First-principles data

Q: What does r2SCAN+rVV10 give for orthorhombic Cs-Pb-Bi compound Cs3PbBi2 [Ibam]?
A: The density of electronic states at εF is 0.51 per eV per atom.

Q: What does r²SCAN give for monoclinic Co-Pd compound Co3Pd4 [C2/m]?
A: The density of electronic states at εF is 0.68 per eV per atom.

Task: estimate the r²SCAN result for orthorhombic Sr-Ag-Au compound Sr2AgAu [Amm2].
Answer: density of electronic states at εF 0.61 per eV per atom

Task: estimate the r²SCAN result for tetragonal strontium copper oxide (Sr3Cu2O6) [I4/mmm].
Answer: density of electronic states at εF 0.17 per eV per atom

Q: What does r²SCAN give for tetragonal Mg-Ta-Zn compound MgTaZn2 [P4/mmm]?
A: The density of electronic states at εF is 0.27 per eV per atom.

Task: estimate the r²SCAN result for CaIrGe2Si [I4mm].
Answer: density of electronic states at εF 0.34 per eV per atom

Task: estimate the r2SCAN+rVV10 result for tetragonal thallium copper gold selenide (Tl2CuAuSe4) [I-4].
Answer: density of electronic states at εF 0.043 per eV per atom

Task: estimate the r²SCAN result for YNiAs2 [P4/nmm].
Answer: density of electronic states at εF 0.77 per eV per atom

Q: What does r²SCAN give for hexagonal V4ZnC2S [P-6m2]?
A: The density of electronic states at εF is 0.72 per eV per atom.

Q: What does r2SCAN+U give for cubic manganese americium oxide (Mn2Am2O7) [Fd-3m]?
A: The density of electronic states at εF is 0.44 per eV per atom.

Q: What does r²SCAN give for La3Ni2Rh2Ge4 [Immm]?
A: The density of electronic states at εF is 0.63 per eV per atom.

Q: What does r²SCAN give for UPt4Ge12 [Im-3]?
A: The density of electronic states at εF is 0.51 per eV per atom.